First-principles data

We ran r2SCAN on Hf3 N4 Ti1 in Imm2 and found that its unit cell volume is 177.1 Å³ and its number of formula units Z is 2.
When As4 Cd1 Ge2 Mg1 in I-4 is calculated with r2SCAN, the cell volume is 398.7 Å³ and the number of formula units Z is 2.
When Ru2TiGe in Fm-3m is calculated with HSE06, the unit cell volume is 217.1 Å³ and the number of atoms in the cell is 16.
We ran PBE+D3(BJ) on Al3 B1 N4 in Cmc21 and found that its cell volume V is 292.8 Å³, its number of formula units Z is 4 and its volume per atom is 9.150 Å³.
We ran r2SCAN+U on Cr1 In2 Na3 O6 in C2/m and found that its unit cell volume (24 atoms) is 280.1 Å³.
When Al2 Au4 Mg3 in C2/m is calculated with r2SCAN, the conventional cell volume (18 atoms) is 320.9 Å³.
We ran r2SCAN on Au2Al in Pnma and found that its unit-cell volume (12 atoms) is 197.8 Å³.
We ran LDA on H5 Ir1 Sr2 in I4mm and found that its unit-cell volume (16 atoms) is 209.8 Å³.
We ran r2SCAN on Ba1 Cu1 Mg1 in P4/nmm and found that its unit cell volume is 182.2 Å³ and its number of formula units Z is 2.
When HfCl2 in Fmm2 is calculated with r2SCAN+D3(BJ), the unit cell volume (Z = 4) is 252.0 Å³.
When Ag1 Ce1 Sb2 in P4/nmm is calculated with PET-OMat-S (machine-learned potential), the volume of the unit cell is 204.3 Å³ and the number of formula units Z is 2.
When O4 Si1 Zr1 in I-4m2 is calculated with HSE06, the unit-cell volume is 278.3 Å³ and the number of formula units Z is 2.
We ran MACE-MPA-0 (machine-learned potential) on La3 O6 Y1 in P3m1 and found that its volume of the unit cell is 158.8 Å³, its number of atoms in the cell is 10 and its volume per atom is 15.88 Å³.
When CdSO4 in C2/c is calculated with SevenNet-0 (machine-learned potential), the volume of the unit cell (24 atoms) is 355.7 Å³.
When Ta3Cr7FeAl in P3m1 is calculated with PBEsol, the unit-cell volume (Z = 1) is 156.4 Å³ and the volume per atom is 13.04 Å³.
When Al2 As1 In1 P2 in I-4m2 is calculated with PBEsol, the volume of the unit cell is 273.2 Å³ and the number of atoms in the cell is 12.